Simulation summary

1. Zn2TeS in P-4m2: GGA-PBE conventional cell volume (4 atoms) 98.90 Å³, volume per atom 24.72 Å³
2. L12 TiPd3 in #221: r²SCAN unit cell volume (4 atoms) 59.41 Å³
3. rhombohedral Ga5Al2N5Sb2 in #160: r²SCAN unit cell volume (hexagonal axes) 653.8 Å³, number of atoms in the cell 42
4. monoclinic C17H12O3S in #4: r2SCAN+rVV10 unit-cell volume 643.5 Å³, number of atoms in the cell 66
5. 1T-zirconium diselenide: r2SCAN+D3(BJ) unit cell volume 76.56 Å³, number of atoms in the cell 3, volume per atom 25.52 Å³
6. Cs2NaGaF6 in Fm-3m: GGA-PBE unit cell volume 694.7 Å³, number of formula units Z 4, volume per atom 17.37 Å³
7. cubic perovskite barium ruthenate: GGA-PBEsol unit cell volume (Z = 1) 62.85 Å³, volume per atom 12.57 Å³
8. trigonal SnS (tin monosulfide) in #156: r2SCAN+rVV10 volume of the conventional unit cell 55.32 Å³, number of atoms in the cell 2
9. tetragonal Cu2InGaS4 in #82: GGA-PBEsol cell volume V 311.1 Å³, number of formula units Z 2
10. Ni5Ag3In4 in P3m1: MACE-MPA-0 (machine-learned potential) cell volume 191.7 Å³, number of atoms in the cell 12
11. Cs4Ta3SbF24 in R-3: r²SCAN unit cell volume (hexagonal axes, Z = 3) 1839 Å³
12. NaCl-type indium monotelluride: r²SCAN unit-cell volume (Z = 4) 241.8 Å³
13. orthorhombic Mn2C in #58: r²SCAN unit cell volume (Z = 2) 63.36 Å³
14. cubic Sr12GeAs3N4 in #204: r²SCAN volume of the unit cell (40 atoms) 1062 Å³, volume per atom 26.56 Å³
15. L12 Ni3Pt in Pm-3m: GGA-PBE conventional cell volume 48.80 Å³, number of atoms in the cell 4, volume per atom 12.20 Å³
16. PbCd2Te3 in Imm2: SevenNet-l3i5 (machine-learned potential) volume of the conventional unit cell 481.8 Å³, number of formula units Z 2, volume per atom 40.15 Å³
17. cubic BAs in F-43m: HSE unit cell volume (8 atoms) 108.6 Å³
18. hexagonal Ta2W9N18 in #189: r²SCAN cell volume 308.9 Å³, number of formula units Z 1, volume per atom 10.65 Å³
19. monoclinic C3H3PN2 in #8: r2SCAN+D4 cell volume 242.8 Å³, number of atoms in the cell 18
20. V6WNb in P4/mmm: SevenNet-l3i5 (machine-learned potential) cell volume (Z = 1) 113.8 Å³
21. monoclinic C4H10N2S4 in #14: vdW-DF3-opt2 unit cell volume (40 atoms) 485.2 Å³
22. tetragonal CuBe2BSe4 in #121: HSE volume of the unit cell (Z = 2) 272.0 Å³
23. PdAuAg6 in P4/mmm: MACE-MPA-0 (machine-learned potential) unit cell volume (8 atoms) 140.6 Å³
24. Ca2CoFeO5 in Pnma: r2SCAN+U conventional cell volume 442.1 Å³, number of formula units Z 4
25. tetragonal sodium thioantimonate in #114: PBE0 cell volume (16 atoms) 377.6 Å³
26. rhombohedral FeCo3Ni3 in #160: r²SCAN conventional cell volume (hexagonal axes, Z = 3) 226.8 Å³
27. BiScS3 in R3c: r²SCAN cell volume (hexagonal axes, Z = 6) 720.0 Å³, volume per atom 24.00 Å³
28. orthorhombic Hf2Ni3Al5 in #36: r²SCAN unit cell volume 594.0 Å³, number of formula units Z 4
29. monoclinic PtSSe in #10: HSE06+D3(BJ) (remark: doubtful: it relaxed to a cell whose proportions differ from the given one's by over 8%) volume of the unit cell (6 atoms) 108.9 Å³, volume per atom 18.15 Å³
30. TiNb2Sn in F-43m: MACE-MPA-0 (machine-learned potential) cell volume V (16 atoms) 288.9 Å³
31. FeGa in Pm-3m: GGA-PBEsol unit-cell volume (2 atoms) 23.29 Å³
32. hexagonal LaRu3As2 in #191: MACE-MPA-0 (machine-learned potential) unit-cell volume 106.6 Å³, number of atoms in the cell 6, volume per atom 17.77 Å³